DFT results

Task: estimate the r²SCAN shifted to the HSE06 gap result for AgKPO4 [No. 33].
Answer: long-wavelength refractive index 2.29, high-frequency dielectric constant 5.26, optical birefringence (λ → ∞) 1.079, birefringence Δn at 589 nm 1.904 and absorption threshold for vertical transitions at α = 1 μm⁻¹ 1.76 eV

Q: What does r²SCAN+U shifted to the HSE06 gap give for FeSeO4·H2O [No. 15]?
A: The long-wavelength refractive index is 1.76, the high-frequency dielectric constant is 3.09, the n at 589 nm is 1.79, the optical birefringence (λ → ∞) is 0.101, the birefringence Δn at 589 nm is 0.113 and the Abbe value is 33.

Q: What does r²SCAN shifted to the HSE06 gap give for RbHTeOF4 [No. 15]?
A: The long-wavelength refractive index is 1.55, the high-frequency dielectric constant is 2.39, the n at 589 nm is 1.56, the optical birefringence (λ → ∞) is 0.039, the birefringence Δn at 589 nm is 0.042 and the Abbe value is 48.

Q: What does r²SCAN shifted to the HSE06 gap + SOC give for CaAtF [P4/nmm]?
A: The long-wavelength refractive index is 2.09, the high-frequency dielectric constant is 4.36, the n at 589 nm is 2.19, the optical birefringence (λ → ∞) is 0.138, the birefringence Δn at 589 nm is 0.176 and the Abbe value is 15.

Q: What does r²SCAN shifted to the HSE06 gap give for PtRbAtO6 [No. 149]?
A: The long-wavelength refractive index is 2.29, the high-frequency dielectric constant is 5.24, the n at 589 nm is 2.95, the optical birefringence (λ → ∞) is 0.526, the birefringence Δn at 589 nm is 1.321 and the absorption threshold for vertical transitions at α = 1 μm⁻¹ is 2.32 eV.

Task: estimate the r²SCAN shifted to the HSE06 gap result for Ba2BN2H [Pnma].
Answer: long-wavelength refractive index 1.99, high-frequency dielectric constant 3.98, n at 589 nm 2.07, optical birefringence (λ → ∞) 0.135, birefringence Δn at 589 nm 0.162 and Abbe value 17

Task: estimate the r²SCAN shifted to the HSE06 gap result for InS [I4/mmm].
Answer: long-wavelength refractive index 3.26, high-frequency dielectric constant 10.6, n at 589 nm 3.92, optical birefringence (λ → ∞) 0.238, birefringence Δn at 589 nm 0.411 and absorption threshold for vertical transitions at α = 1 μm⁻¹ 1.67 eV

Task: estimate the r²SCAN+U+rVV10 shifted to the HSE06 gap result for PdMn2Tl3Cl9 [No. 164].
Answer: long-wavelength refractive index 2.14, high-frequency dielectric constant 4.58, n at 589 nm 2.33, optical birefringence (λ → ∞) 0.019, birefringence Δn at 589 nm 0.072 and absorption threshold for vertical transitions at α = 1 μm⁻¹ 2.40 eV

Q: What does r²SCAN+rVV10 shifted to the HSE06 gap give for Cs4ZrO4 [P21/c]?
A: The long-wavelength refractive index is 1.79, the high-frequency dielectric constant is 3.21, the n at 589 nm is 1.82, the optical birefringence (λ → ∞) is 0.012, the birefringence Δn at 589 nm is 0.013 and the Abbe value is 36.

Q: What does r²SCAN+rVV10 shifted to the HSE06 gap give for HfAgRbTe3 [No. 11]?
A: The long-wavelength refractive index is 2.96, the high-frequency dielectric constant is 8.75, the n at 589 nm is 3.21, the optical birefringence (λ → ∞) is 0.491, the birefringence Δn at 589 nm is 0.620 and the absorption threshold for vertical transitions at α = 1 μm⁻¹ is 1.05 eV.

Q: What does r²SCAN+rVV10 shifted to the HSE06 gap give for Bi2SmTl3Se6 [No. 12]?
A: The long-wavelength refractive index is 3.47, the high-frequency dielectric constant is 12.1, the n at 589 nm is 4.59, the optical birefringence (λ → ∞) is 0.062, the birefringence Δn at 589 nm is 0.212 and the absorption threshold for vertical transitions at α = 1 μm⁻¹ is 1.88 eV.

Task: estimate the r²SCAN+rVV10 shifted to the HSE06 gap result for In2S3 [No. 109].
Answer: long-wavelength refractive index 2.17, high-frequency dielectric constant 4.71, n at 589 nm 2.28, optical birefringence (λ → ∞) 0.042, birefringence Δn at 589 nm 0.038 and Abbe value 13
Experiment gives In2S3 (β, I41/amd) an electronic permittivity of 6.5 (300 K, n-type). Experiment gives In2S3 (γ, P-3m1) a refractive index of 2.84 (300 K, Sb-doped).

Q: What does r²SCAN shifted to the HSE06 gap give for α-Zr2O9P2?
A: The long-wavelength refractive index is 1.76, the high-frequency dielectric constant is 3.09, the n at 589 nm is 1.78, the optical birefringence (λ → ∞) is 0.014, the birefringence Δn at 589 nm is 0.016 and the Abbe value is 47.

Task: estimate the r²SCAN shifted to the HSE06 gap result for CuH [P63mc].
Answer: long-wavelength refractive index 3.16, high-frequency dielectric constant 9.99, n at 589 nm 3.65, optical birefringence (λ → ∞) 0.064, birefringence Δn at 589 nm 0.049 and absorption threshold for vertical transitions at α = 1 μm⁻¹ 2.43 eV

Q: What does r²SCAN+U shifted to the HSE06 gap give for VMg2O3 [No. 164]?
A: The long-wavelength refractive index is 1.91, the high-frequency dielectric constant is 3.64, the n at 589 nm is 1.95, the optical birefringence (λ → ∞) is 0.088, the birefringence Δn at 589 nm is 0.110 and the Abbe value is 30.

Task: estimate the r²SCAN+U shifted to the HSE06 gap result for Al4Ni13Sb2Si2O28 [No. 12].
Answer: long-wavelength refractive index 1.89, high-frequency dielectric constant 3.59, n at 589 nm 1.93, optical birefringence (λ → ∞) 0.033, birefringence Δn at 589 nm 0.035 and Abbe value 34

Q: What does r²SCAN+rVV10 shifted to the HSE06 gap give for NpMgBa2S5 [No. 36]?
A: The long-wavelength refractive index is 2.27, the high-frequency dielectric constant is 5.14, the n at 589 nm is 2.39, the optical birefringence (λ → ∞) is 0.127, the birefringence Δn at 589 nm is 0.158 and the absorption threshold for vertical transitions at α = 1 μm⁻¹ is 2.65 eV.

Task: estimate the r²SCAN shifted to the HSE06 gap + SOC result for CaPb(CO3)2 [R-3].
Answer: long-wavelength refractive index 1.80, high-frequency dielectric constant 3.25, n at 589 nm 1.84, optical birefringence (λ → ∞) 0.183, birefringence Δn at 589 nm 0.197 and Abbe value 31

Q: What does r²SCAN shifted to the HSE06 gap give for Tl2AlF5 [Cmcm]?
A: The long-wavelength refractive index is 1.67, the high-frequency dielectric constant is 2.79, the n at 589 nm is 1.70, the optical birefringence (λ → ∞) is 0.043, the birefringence Δn at 589 nm is 0.050 and the Abbe value is 32.

Task: estimate the r²SCAN+rVV10 shifted to the HSE06 gap result for BaSe [Pm-3m].
Answer: long-wavelength refractive index 2.45, high-frequency dielectric constant 6.01, n at 589 nm 2.71, absorption threshold for vertical transitions at α = 1 μm⁻¹ 2.25 eV, calculated absorption threshold measured from the band-gap energy 0.20 eV and absorption threshold for vertical transitions at α = 10 μm⁻¹ 2.91 eV
When BaSe (B1, Fm-3m) is measured, the refractive index is 2.268 (at 589 nm). When BaSe (rock-salt, Fm-3m) is measured, the electronic permittivity is 4.9.

Q: What does r²SCAN+U+rVV10 shifted to the HSE06 gap give for KCoMoCl6 [C2]?
A: The long-wavelength refractive index is 1.80, the high-frequency dielectric constant is 3.25, the n at 589 nm is 1.84, the optical birefringence (λ → ∞) is 0.039, the birefringence Δn at 589 nm is 0.047 and the Abbe value is 27.

Q: What does r²SCAN shifted to the HSE06 gap give for Np2La2O7 [No. 227]?
A: The long-wavelength refractive index is 2.14, the high-frequency dielectric constant is 4.57, the n at 589 nm is 2.27, the absorption threshold for vertical transitions at α = 1 μm⁻¹ is 2.75 eV, the calculated absorption threshold measured from the band-gap energy is 0.32 eV and the absorption threshold for vertical transitions at α = 10 μm⁻¹ is 2.80 eV.

Task: estimate the r²SCAN shifted to the HSE06 gap result for Nd2PrLaO4Se3 [No. 38].
Answer: long-wavelength refractive index 2.63, high-frequency dielectric constant 6.94, n at 589 nm 3.22, optical birefringence (λ → ∞) 1.023, birefringence Δn at 589 nm 2.171 and absorption threshold for vertical transitions at α = 1 μm⁻¹ 2.31 eV

Task: estimate the r²SCAN shifted to the HSE06 gap result for W2ZrO8 [No. 198].
Answer: long-wavelength refractive index 1.87, high-frequency dielectric constant 3.48, n at 589 nm 1.91, Abbe value 29, absorption threshold for vertical transitions at α = 1 μm⁻¹ 5.27 eV and calculated absorption threshold measured from the band-gap energy 0.07 eV